Calculated properties

| Formula | Symmetry | Theory | Result |
|---|---|---|---|
| Tl2MnF5·H2O | Cmcm | r²SCAN+SOC | magnetic anisotropy constant 0.66 MJ/m³; magnetic anisotropy energy 0.63 meV per magnetic atom |
| hexagonal dysprosium manganite | P6_3cm | r²SCAN+U | mean spins with what they induce (Mn) 4 μB |